Simulation summary

Q: What does r2SCAN give for Y₆Ni₂N (P2₁/c, no. 14)?
A: The energy above the convex hull is 28 meV per atom, the cohesion energy is 4.90 eV atom⁻¹, the electronic density of states at the Fermi level N(E_F) is 0.98 per eV per atom, the bare Sommerfeld coefficient is 20.88 mJ/(mol K²) and the ρ is 5.31 g/cm^3.

Task: estimate the PBEsol+DMFT result for PdPtTe2 (Pmmm).
Answer: electronic specific heat coefficient C_el/T 1.564 mJ/(mol K²)

Q: What does r2SCAN+rVV10 give for KInTe₂ (I4/mcm, no. 140)?
A: The C_V at 50 K is 54.4 J/(mol K), the C_V at 100 K is 82.4 J/(mol K), the C_V at 200 K is 94.8 J/(mol K), the C_V at 298 K is 97.6 J/(mol K), the C_V at 600 K is 99.2 J/(mol K) and the C_V at 1000 K is 99.6 J/(mol K).

Task: estimate the PBEsol+DMFT result for a (110) film of MgCo₃Al₂ (ca. 8 Å thick, outermost aluminum exchanged for gallium).
Answer: electronic specific heat coefficient C_el/T 40.164 mJ/(mol K²)

Task: estimate the r2SCAN+U result for ZnFeAlO₄ (Imma, no. 74).
Answer: vibrational entropy S_vib at T = 50 K 3.5 J/(mol K), vibrational entropy S_vib at T = 100 K 18.9 J/(mol K), vibrational entropy S_vib at T = 200 K 64.4 J/(mol K), vibrational entropy S_vib at T = 298 K 108.5 J/(mol K), vibrational entropy S_vib at T = 600 K 210.7 J/(mol K) and vibrational entropy S_vib at T = 1000 K 295.4 J/(mol K)

Task: estimate the PBEsol+DMFT result for MoSi2-type Ti₂Zn.
Answer: electronic specific heat coefficient C_el/T 8.715 mJ/(mol K²)

Task: estimate the PBEsol+DMFT result for Ru₂Rh₂Co (Immm, no. 71).
Answer: electronic specific heat coefficient C_el/T 20.830 mJ/(mol K²)

Q: What does PBEsol+DMFT give for Hf₂Fe₂In (P4/mbm, no. 127)?
A: The electronic specific heat coefficient C_el/T is 26.585 mJ/(mol K²).

Task: estimate the PBEsol+DMFT result for Ru₁₃Ir₃ (P4/mmm, no. 123) (lattice fixed to that of Fe₁₃Ir₃).
Answer: electronic specific heat coefficient C_el/T 65.81 mJ/(mol K²)

Task: estimate the r2SCAN result for Pd₄Zn₃In (R3̄m, no. 166).
Answer: energy above the convex hull 32 meV per atom, cohesion energy 3.46 eV atom⁻¹, electronic density of states at the Fermi level N(E_F) 0.39 per eV per atom, bare Sommerfeld coefficient 7.44 mJ/(mol K²) and ρ 10.28 g/cm^3

Task: estimate the r2SCAN result for Zr₂CoPdZn (P2₁/m, no. 11).
Answer: energy above the convex hull 69 meV per atom, cohesion energy 4.75 eV atom⁻¹, electronic density of states at the Fermi level N(E_F) 0.56 per eV per atom, bare Sommerfeld coefficient 6.60 mJ/(mol K²) and ρ 8.10 g/cm^3

Task: estimate the r2SCAN+rVV10 result for melt-quenched amorphous Se-Te-Ge (31 at.% Te and 26 at.% Ge, balance Se) (remark: a learned potential made the glass).
Answer: vibrational entropy (300 K) 5.21 k_B per atom and energy of zero-point motion 25.1 meV per atom

Q: What does r2SCAN+U give for AuV2O6 (P-1)?
A: The C_V at 50 K is 32.4 J/(mol K), the C_V at 100 K is 73.8 J/(mol K), the C_V at 200 K is 133.2 J/(mol K), the C_V at 298 K is 165.6 J/(mol K), the C_V at 600 K is 204.3 J/(mol K) and the C_V at 1000 K is 216.9 J/(mol K).

Q: What does r2SCAN give for RhAu₂Zn₄ (I4/mmm, no. 139)?
A: The energy above the convex hull is 98 meV per atom, the cohesion energy is 2.82 eV atom⁻¹, the electronic density of states at the Fermi level N(E_F) is 0.37 per eV per atom, the bare Sommerfeld coefficient is 6.16 mJ/(mol K²), the ρ is 11.23 g/cm^3 and the energy of formation including the spin-orbit interaction is -0.233 eV atom⁻¹.

Task: estimate the r2SCAN result for Y5RuIn4 (P4/mmm).
Answer: energy above the convex hull 19 meV per atom, cohesion energy 4.23 eV atom⁻¹, electronic density of states at the Fermi level N(E_F) 0.45 per eV per atom, bare Sommerfeld coefficient 10.6 mJ/(mol K²) and ρ 6.65 g/cm^3

Task: estimate the PBEsol+DMFT at 600 K with a fixed double counting result for TiGeSi (Cmcm).
Answer: share of the density of states projected onto magnetic ions at the poorer gap edge in dynamical mean-field theory (0 if there is no gap or a wide band sets it) 0.00 % and electronic heat capacity coefficient by DMFT 2.01 mJ/(mol K²)

Task: estimate the r2SCAN result for Fe6Ni5Ga (Immm).
Answer: energy above the convex hull 26 meV per atom, cohesion energy 4.63 eV atom⁻¹, electronic density of states at the Fermi level N(E_F) 0.56 per eV per atom, bare Sommerfeld coefficient 15.7 mJ/(mol K²) and ρ 8.45 g/cm^3

Q: What does PET-MAD, harmonic, on a structure that the potential relaxed and DFT didn't give for PdAgGa₂ (C2/m, no. 12)?
A: The MLIP ratio of the top to the bottom of the first phonon gap (1 if gapless) is 1, the vibrational zero-point energy calculated with a machine learning force field is 22.6 meV per atom and the harmonic lattice entropy at 298 K from ML force field phonons is 165.2 J/(mol K).

Task: estimate the r2SCAN result for Y₂Pd₂In₃ (C2/m, no. 12).
Answer: energy above the convex hull 69 meV per atom, cohesion energy 4.14 eV atom⁻¹, electronic density of states at the Fermi level N(E_F) 0.59 per eV per atom, bare Sommerfeld coefficient 9.73 mJ/(mol K²) and ρ 7.87 g/cm^3

Q: What does PBEsol+DMFT give for Mo₂Co₃Si₄ (Imm2, no. 44)?
A: The electronic specific heat coefficient C_el/T is 22.365 mJ/(mol K²).

Q: What does r2SCAN give for BaCu₂(AsO₄)₂ (P2₁/c, no. 14)?
A: The C_V at 50 K is 53 J/(mol K), the C_V at 100 K is 117 J/(mol K), the C_V at 200 K is 199 J/(mol K), the C_V at 298 K is 244 J/(mol K), the C_V at 600 K is 298 J/(mol K) and the C_V at 1000 K is 313 J/(mol K).

Task: estimate the r2SCAN result for CuAl₂ with Co substituted for 2 of the 8 Cu atoms.
Answer: relative volume of formation -1.73 %, formation energy (E_form) -0.2049 eV/atom and E_hull (compound itself excluded from the hull) 0.0472 eV/atom

Q: What does PBEsol+DMFT at 600 K with a fixed double counting give for V₉TlSn₂ (P3̄c1, no. 165) (double counting: fixed, bands: pbesol, kelvin: 600)?
A: The share of the density of states projected onto magnetic ions at the poorer gap edge in dynamical mean-field theory (0 if there is no gap or a wide band sets it) is 0.00 % and the electronic heat capacity coefficient by DMFT is 76 mJ/(mol K²).

Task: estimate the r2SCAN result for Ga₇Sn (Fm3̄m, no. 225).
Answer: energy above the convex hull 188 meV per atom, cohesion energy 2.70 eV atom⁻¹, electronic density of states at the Fermi level N(E_F) 0.40 per eV per atom, bare Sommerfeld coefficient 7.60 mJ/(mol K²), ρ 6.52 g/cm^3 and energy of formation including the spin-orbit interaction 0.189 eV atom⁻¹

Measurements on YVO4 (I41/amd) find a linear thermal expansion coefficient of 7.3 10⁻⁶/K. Measurements on YVO4 (zircon, I41/amd) find a heat capacity of 115 J/(mol K) (298 K).
Q: What does r2SCAN give for scheelite-type YVO4 (I41/a)?
A: The mean coefficient of linear thermal expansion at T = 300 K is 6.289 ppm/K, the Grüneisen parameter at 300 K is 1.124, the Cp (300 K) is 111.00 J/(mol K) and the absolute entropy at 298.15 K is 106.56 J/(mol K).

Q: What does r2SCAN, quasi-harmonic to first order, at constant pressure, with the electrons' part, if any give for BaInO3 (Pm-3m)?
A: The r2SCAN-calculated heat capacity Cp at 300 K is 116.0 J/(mol K).

Measurements on unstrained MoC0.5 (α-Mo2C, orthorhombic, Pbcn) find a Sommerfeld coefficient of 3.41 mJ/(mol K²) (carbon ordered, low-temperature heat capacity).
Q: What does PBEsol+DMFT give for molybdenum hemicarbide (Mo2C) (P3̄m1, no. 164) (lattice fixed to that of Ta₂C)?
A: The electronic specific heat coefficient C_el/T is 4.659 mJ/(mol K²).

Task: estimate the r2SCAN result for CoIr3 (P-6m2).
Answer: energy above the convex hull 48 meV per atom, cohesion energy 6.48 eV atom⁻¹, electronic density of states at the Fermi level N(E_F) 0.91 per eV per atom, bare Sommerfeld coefficient 8.60 mJ/(mol K²), ρ 19.46 g/cm^3 and energy of formation including the spin-orbit interaction 0.041 eV atom⁻¹

Q: What does r2SCAN give for Nb₆VSn (Cmmm, no. 65)?
A: The energy above the convex hull is 62 meV per atom, the cohesion energy is 5.88 eV atom⁻¹, the electronic density of states at the Fermi level N(E_F) is 0.84 per eV per atom, the bare Sommerfeld coefficient is 15.84 mJ/(mol K²), the ρ is 8.47 g/cm^3 and the energy of formation including the spin-orbit interaction is -0.069 eV atom⁻¹.

Task: estimate the r2SCAN result for Mn5As (C2/m).
Answer: energy above the convex hull 81 meV per atom, cohesion energy 3.27 eV atom⁻¹, electronic density of states at the Fermi level N(E_F) 0.59 per eV per atom, bare Sommerfeld coefficient 8.40 mJ/(mol K²) and ρ 6.78 g/cm^3

Q: What does r2SCAN give for Dy₅Tl₃ (P6₃/mcm, no. 193) (remark: 4f levels left out)?
A: The energy above the convex hull is 14 meV per atom, the electronic density of states at the Fermi level N(E_F) is 1.07 per eV per atom, the bare Sommerfeld coefficient is 20.16 mJ/(mol K²), the ρ is 10.26 g/cm^3 and the energy of formation including the spin-orbit interaction is -0.487 eV atom⁻¹.

Q: What does r2SCAN give for BaPdIrO6 (P312)?
A: The C_V at 50 K is 36.0 J/(mol K), the C_V at 100 K is 74.7 J/(mol K), the C_V at 200 K is 134.1 J/(mol K), the C_V at 298 K is 170.1 J/(mol K), the C_V at 600 K is 207.9 J/(mol K) and the C_V at 1000 K is 217.8 J/(mol K).